With r2SCAN+U, we obtain for inverse spinel NiGa2O4 in Imma, #74 (calculated at 600 K) a lattice thermal conductivity along the a axis of 15 W/m·K, a LTC along the b-axis of 15 W/m·K and a lattice thermal conductivity along the c axis of 16 W/m·K.

With optB88-vdW, we obtain for CuAlSe2 in R3m a ΔEf of -0.60 eV/atom.

Calculations on monoclinic TlSbF4 in C2, #5 (ε_biax = +2% in the (001) plane) with PBEsol yield a lowest zone-centre optic mode frequency (negative when imaginary) of 42.31 1/cm.

Calculations on orthorhombic TbRhGe2 (terbium rhodium germanide) in Immm, #71 with r2SCAN yield an imaginary part of the interband dielectric function at 3 eV of 12 and an imaginary part of the interband dielectric function at 5 eV of 10.

Calculations on tetragonal intermetallic Fe3Pt4Ag in P4/mmm, #123 with PBEsol yield a minority-spin electron-phonon coupling constant λ of 0.45 and an electron–phonon transport coupling constant λtr for minority-spin carriers of 0.49.

With r2SCAN, we obtain for monoclinic intermetallic RhPt4In in C2/m, #12 a L* of 86, a CIE a* of 0.00, a CIELAB b* of 3 and a metric chroma C*ab of 3.

With r2SCAN, we obtain for NbV4Ir5 in P4/mmm a volume of 14.2 Å³ per atom.

With r2SCAN with HSE06 band edges, we obtain for a B monovacancy in hexagonal Sr3SbBO3 in P63/mmc, #194 an emission linewidth at 300 K for electron capture by the -2 charge state of 0.51 eV.